Compound; Symmetry; Theory; Remark; Result
Ge2O3; R-3c, no. 167; r2SCAN; -; volume of the conventional unit cell (hexagonal axes, 30 atoms) 507.0 Å³
GeZrO3; Pm-3m, no. 221; LAK; -; "unit-cell volume (5 atoms) 71.51 Å³; volume per atom 14.30 Å³"
CsZr2TeS3; I4/mmm, no. 139; r2SCAN+rVV10; -; unit cell volume (28 atoms) 779.8 Å³
Mn3Fe3Ga2; Pmmm, no. 47; r2SCAN; -; volume of the conventional unit cell (Z = 1) 104.5 Å³
Hf4Ni4AlGaSb2; I-4, no. 82; SevenNet-l3i5 (machine-learned potential); -; "conventional cell volume 440.6 Å³; number of formula units Z 2; volume per atom 18.36 Å³"
C11H7AuIN; P-1, no. 2; rVV10; -; "cell volume 533.6 Å³; number of formula units Z 2"
In3AlN3As; P3m1, no. 156; PBEsol; -; "unit cell volume 133.0 Å³; number of atoms in the cell 8; volume per atom 16.62 Å³"
ordered Mg0.25Cd0.5Zn0.25Te; P3m1, no. 156; PET-OMAD-S (machine-learned potential); -; unit-cell volume (8 atoms) 259.4 Å³
CuSe6Cl2; P-1; r2SCAN+rVV10; -; "unit cell volume 224.5 Å³; number of formula units Z 1; volume per atom 24.94 Å³"
delta-MgB2H8; -; r2SCAN+D4; -; unit cell volume (Z = 2) 183.2 Å³
InAlS3; P63/mmc, no. 194; SevenNet-0 (machine-learned potential); -; "unit cell volume 212.4 Å³; number of atoms in the cell 10; volume per atom 21.24 Å³"
Sr2V3O8(OH); P21/m, no. 11; r2SCAN+U; -; "unit cell volume (Z = 2) 378.9 Å³; volume per atom 12.63 Å³"
Zr2Si3C2Ge3; R3m, no. 160; PET-MAD-S 1.6 (machine-learned potential); -; "unit cell volume (hexagonal axes) 544.8 Å³; number of formula units Z 3"
TlLaTe2; R-3m, no. 166; r2SCAN+rVV10; -; "volume of the unit cell (hexagonal axes) 449.9 Å³; number of formula units Z 3; volume per atom 37.49 Å³"
κ-Fe3AlC; -; PBEsol; -; "conventional cell volume (5 atoms) 51.76 Å³; volume per atom 10.35 Å³"
stannite Cu2HgSnTe4; -; r2SCAN; -; "volume of the unit cell 484.4 Å³; number of atoms in the cell 16; volume per atom 30.28 Å³"
Tl2LaInO4; P2/m, no. 10; HSE06; -; "unit cell volume 139.3 Å³; number of formula units Z 1"
CsPdTl; P4/nmm; r2SCAN; -; "volume of the unit cell 209.6 Å³; number of atoms in the cell 6"
Pt5LiAg2; I4/mmm, no. 139; r2SCAN; -; "unit cell volume 243.6 Å³; number of formula units Z 2"
Zn2ScAl3O8; R-3m, no. 166; PBE; -; "unit cell volume (hexagonal axes) 437.5 Å³; number of formula units Z 3"
Tl2TeO6; P212121, no. 19; r2SCAN+rVV10; -; "unit cell volume (Z = 4) 481.0 Å³; volume per atom 13.36 Å³"
Nb2VCN2; P-6m2; r2SCAN; -; unit cell volume (Z = 1) 61.98 Å³
CaCdMgSi2; I-4m2, no. 119; PET-MAD-S 1.6 (machine-learned potential); -; cell volume V (Z = 2) 210.0 Å³
ordered KIn0.5Ga0.5H2; Amm2, no. 38; r2SCAN; doubtful: two programs disagree under PBEsol; "conventional cell volume 317.6 Å³; number of atoms in the cell 16"